Computed values

compound  symmetry  case  functional  remark  result
MgPtSi  Pnma  -  r²SCAN  -  bulk modulus 132 GPa
C16H11MnN4O3  P-1  -  r2SCAN+rVV10  -  field gradient Vzz (Mn) 7.48 ×10²¹ V/m²; field gradient's asymmetry (Mn) 0.06; quadrupole coupling size (Mn) 59.7 MHz; highest NQR line (Mn) 17.9 MHz
Ba2Pt4In3Sn  P-4m2  119Sn Mössbauer spectrum  r²SCAN  -  isomer shift against CaSnO3 or SnO2 (Sn) 1.84 mm/s; quadrupole splitting (Sn) 0.32 mm/s; field gradient Vzz (Sn) -3.83 ×10²¹ V/m²; field gradient's asymmetry (Sn) 0.00
TiPt₇(100)  I4/mmm  7.8 Å thick film  r²SCAN  -  mean distance to the nearest neighbour 2.676 Å; distance between the film's outermost nuclei 5.817 Å; shortest distance between two atoms 2.607 Å
MgZnSnO4  Imma  -  r²SCAN  -  isochoric specific heat at 298 K 0.485 J/(g K)
CaBiS2I  C2/m  -  HSE  -  volume 29.5 Å³/atom
PdNiCuIn  Pmmm  -  SevenNet-0 (machine-learned potential)  without LO-TO splitting  top optical phonon 215 cm-1
Sn2Pb2SeTe3  R3m  -  LDA  doubtful: the gap is so narrow that the bands may be inverted  mean electron mass 0.10 m_e
Zn₄Si₃GeO₁₂  P-1  -  rigid-ion Morse (force field)  -  transverse speed of sound in a polycrystal 4.500 km/s; elastic Debye temperature 725.2 K
AgIrTe₄  P2/m  -  r2SCAN+rVV10  -  states at Fermi level with spin-orbit coupling 0.31 per eV per atom
Hf₂N  P-3m1  -  r²SCAN  -  lowest optical phonon at the zone centre (negative if imaginary) 113.8 cm⁻¹; resistivity from phonons at 300 K (in the basal plane) 44.10 μΩ cm; resistivity from phonons at 300 K (along c) 38.24 μΩ cm; electron-phonon coupling constant λ 0.609; electrons' mean free path at 300 K 3.212 nm
Ca₂AgGe  Fm-3m  -  r²SCAN  elastically unstable  elastic constant (C11) 45.8 GPa; elastic constant (C12) 49.6 GPa; elastic constant (C44) 36.3 GPa
Hf₅Ru₆Sn  Immm  -  r²SCAN  -  colour CIELAB (L*) 75; colour CIELAB (a*) 0.00; colour CIELAB (b*) 2; colour CIELAB (C*) 2
K₃Cu₂ZnF₉  C2  -  r2SCAN+U  -  volume 13.2 Å³/atom
LiV₃Cl₈  R-3m  -  r2SCAN+U+rVV10  -  states at the Fermi level per eV per atom of its element (V 3d) 0.89; states at the Fermi level per eV per atom of its element (Cl 3p) 0.064
Ti₄TaIn  C2/m  -  r²SCAN  -  quadrupole coupling size (In) 89.5 MHz; highest NQR line (In) 14.2 MHz